Task: estimate the r²SCAN result for Sr2NiBiN (P4/mmm, No. 123).
Answer: unscreened Drude plasma frequency ħω_p 4.34 eV, unscreened plasma energy (minimum over polarisation directions) 1.06 eV, lowest plasmon energy 5.65 eV, onset of interband transitions 0.72 eV and solar absorptance of an opaque sample 54 %

Task: estimate the r²SCAN result for Y3Sc2S7 (Cm, No. 8).
Answer: unscreened Drude plasma frequency ħω_p 2.10 eV, unscreened plasma energy (minimum over polarisation directions) 0.79 eV, lowest plasmon energy 1.20 eV, onset of interband transitions 0.99 eV, width of the transparent region above the plasmon frequency 0.00 eV and solar absorptance of an opaque sample 76 %

Task: estimate the r²SCAN result for Mg4Pd2CuAg (R-3m, No. 166).
Answer: unscreened Drude plasma frequency ħω_p 8.11 eV, unscreened plasma energy (minimum over polarisation directions) 7.98 eV, lowest plasmon energy 7.98 eV, −ε1/ε2 at 633 nm 2.9, solar absorptance of an opaque sample 18 % and luminous transmittance of a 10 nm thick film 47 %

Task: estimate the r²SCAN result for LaPdPtIn (P-3m1, No. 164).
Answer: unscreened Drude plasma frequency ħω_p 4.49 eV, unscreened plasma energy (minimum over polarisation directions) 3.19 eV, lowest plasmon energy 11.78 eV, −ε1/ε2 at 633 nm 0.37, solar absorptance of an opaque sample 40 % and luminous transmittance of a 10 nm thick film 43 %